First-principles data

* Ba2BiMnS5 in Cmc21: r2SCAN+rVV10 shifted to the HSE06 gap refractive index at 589 nm (along a) 2.62, refractive index at 589 nm (along b) 2.46, refractive index at 589 nm (along c) 2.61
* Rh2Sn3S3 in R-3: r2SCAN shifted to the HSE06 gap refractive index at 589 nm (across c) 4.70, refractive index at 589 nm (along c) 4.64
* CaTaO2N in Pmc21: r2SCAN shifted to the HSE06 gap refractive index at 589 nm (along a) 2.27, refractive index at 589 nm (along b) 2.53, refractive index at 589 nm (along c) 2.80
* C14H18BrNO3 in P-1: r2SCAN+rVV10 shifted to the HSE06 gap refractive index at 589 nm (at 39° from a) 1.55, refractive index at 589 nm (at 49° from b) 1.74, refractive index at 589 nm (at 25° from c) 1.87
* RbCdBrCl2 in P4/mmm: r2SCAN+rVV10 shifted to the HSE06 gap refractive index at 589 nm (across c) 1.82, refractive index at 589 nm (along c) 1.87
* Mo2(PO4)(P2O7) in C2: r2SCAN+U shifted to the HSE06 gap refractive index at 589 nm (at 10° from a) 1.70, refractive index at 589 nm (along b) 1.75, refractive index at 589 nm (nearly perpendicular to the ab plane) 2.33
* YInI6 in C2: r2SCAN+rVV10 shifted to the HSE06 gap refractive index at 589 nm (nearly perpendicular to the ab plane) 2.31, refractive index at 589 nm (at 4° from a) 2.40, refractive index at 589 nm (along b) 2.41
* C9H6CoN8O2 in C2: r2SCAN+rVV10 shifted to the HSE06 gap refractive index at 589 nm (nearly perpendicular to the bc plane) 1.70, refractive index at 589 nm (along b) 1.86, refractive index at 589 nm (at 5° from c) 2.11
* BaPtO2 in Cmcm: r2SCAN shifted to the HSE06 gap refractive index at 589 nm (along a) 2.27, refractive index at 589 nm (along b) 2.22, refractive index at 589 nm (along c) 2.95
* Na2Cr2HfS6 in C2/m: r2SCAN shifted to the HSE06 gap refractive index at 589 nm (perpendicular to the ab plane) 2.45, refractive index at 589 nm (along b) 2.95, refractive index at 589 nm (along a) 2.97
* CsTl2CaCl5 in Immm: r2SCAN+rVV10 shifted to the HSE06 gap refractive index at 589 nm (along a) 1.83, refractive index at 589 nm (along b) 1.82, refractive index at 589 nm (along c) 1.88
* KBiHg2F8 in Pmmm: r2SCAN shifted to the HSE06 gap refractive index at 589 nm (along a) 1.73, refractive index at 589 nm (along b) 1.76, refractive index at 589 nm (along c) 1.76